Q: What does r²SCAN+D3(BJ)-ATM give for YIn5O9 (Cm) (remark: doubtful: it includes the strain energy of another functional's geometry)?
A: The energy of mixing from Y2O3 and In2O3 in the C2/m structure is 1.309 meV/atom.